r²SCAN gives monoclinic Ba2EuUO6 (space group P2_1/c, No. 14) a magnetisation of 0.48 T and a spin polarisation at Fermi level of 100 %.
r2SCAN+rVV10 predicts that Rb3LiU2Se6 (space group C2/m) has a magnetisation of 0.13 T and a spin polarisation at Fermi level of 100 %.
r2SCAN+U gives monoclinic SrAlCr2O8 (space group Cm, No. 8) a magnetisation of 0.071 T and a spin polarisation at Fermi level of 100 %.
r²SCAN predicts that tetragonal BaMnNiP2 (space group I-4m2, No. 119) has a magnetisation of 0.36 T and a spin polarisation at Fermi level of 99 %.
r²SCAN predicts that Cu4CrS4 (space group I-42m) has a magnetisation of 0.15 T and a spin polarisation at Fermi level of 100 %.
r2SCAN+rVV10 gives monoclinic GaUI4 (space group C2/m, No. 12) a magnetisation of 0.14 T.
r2SCAN+rVV10 gives monoclinic Cs3AcU2Te6 (space group C2/m, No. 12) a magnetisation of 0.14 T.
r²SCAN gives EuRhO3 (space group Pnma) a magnetisation of 1.18 T.